Na3P in Pmmn, temperature: 600, bands: hse06, doping: 21 / Boltzmann transport with scattering in proportion to the density of states (r2SCAN's bands fitted to HSE06's, with spin-orbit coupling) / thermopower at 600 K for hole doping of 10²¹ cm⁻³ in the DOS scattering model 131 μV/K